According to DFT (r2SCAN), NaMgSb (space group P4/nmm, no. 129) has a mean κ$_{lat}$ (T = 300 K) of 2.368 W m⁻¹ K⁻¹, a κ$_{L}$ perpendicular to c at 300 K of 2.858 W m⁻¹ K⁻¹, a c-axis lattice thermal conductivity at 300 K of 1.386 W m⁻¹ K⁻¹ and a mean phonon thermal conductivity κ$_{ph}$ at 300 K, excluding phonon-isotope scattering of 2.431 W m⁻¹ K⁻¹.
According to DFT (r2SCAN), In3GaP4 (space group P-43m) has a mean κ$_{lat}$ (T = 300 K) of 53.18 W m⁻¹ K⁻¹.
At the PET-MAD-S 1.6+D3(BJ) (machine-learned potential) level, Ga3P2Sb (space group I-4m2) (at 1.5 GPa) shows a mean κ$_{lat}$ (T = 300 K) of 27.30 W m⁻¹ K⁻¹, a κ$_{L}$ perpendicular to c at 300 K of 30.98 W m⁻¹ K⁻¹ and a mean phonon thermal conductivity κ$_{ph}$ at 300 K, excluding phonon-isotope scattering of 28.41 W m⁻¹ K⁻¹.
At the PET-MAD-S 1.6 (machine-learned potential) level, ScInCu$_{2}$O$_{4}$ (space group P$\bar{6}$m2, no. 187) (m/n superlattice, m = 2, n = 2) shows a mean κ$_{lat}$ (T = 300 K) of 14.01 W m⁻¹ K⁻¹, a κ$_{L}$ perpendicular to c at 300 K of 12.72 W m⁻¹ K⁻¹, a c-axis lattice thermal conductivity at 300 K of 16.57 W m⁻¹ K⁻¹ and a mean phonon thermal conductivity κ$_{ph}$ at 300 K, excluding phonon-isotope scattering of 14.25 W m⁻¹ K⁻¹.
According to PET-OMat-S+D3(BJ) (machine-learned potential), CuPN$_{2}$ (space group I$\bar{4}$2d, no. 122) has a mean κ$_{lat}$ (T = 300 K) of 13.23 W m⁻¹ K⁻¹, a κ$_{L}$ perpendicular to c at 300 K of 11.26 W m⁻¹ K⁻¹, a c-axis lattice thermal conductivity at 300 K of 17.17 W m⁻¹ K⁻¹ and a mean phonon thermal conductivity κ$_{ph}$ at 300 K, excluding phonon-isotope scattering of 13.29 W m⁻¹ K⁻¹.
In the lab, ZnGa2O4 (Fd-3m) shows a thermal conductivity of 22.1 W/(m K) (spinel, single crystal, 298 K). At the PET-OMAD-S (machine-learned potential) level, spinel ZnGa$_{2}$O$_{4}$ (space group Fd$\bar{3}$m, no. 227) shows a mean κ$_{lat}$ (T = 300 K) of 21.12 W m⁻¹ K⁻¹ and a mean phonon thermal conductivity κ$_{ph}$ at 300 K, excluding phonon-isotope scattering of 21.48 W m⁻¹ K⁻¹.
According to PET-OMAD-S (machine-learned potential), matlockite-type BaFBr (space group P4/nmm, no. 129) has a mean κ$_{lat}$ (T = 300 K) of 1.859 W m⁻¹ K⁻¹, a κ$_{L}$ perpendicular to c at 300 K of 2.091 W m⁻¹ K⁻¹, a c-axis lattice thermal conductivity at 300 K of 1.395 W m⁻¹ K⁻¹ and a mean phonon thermal conductivity κ$_{ph}$ at 300 K, excluding phonon-isotope scattering of 1.867 W m⁻¹ K⁻¹.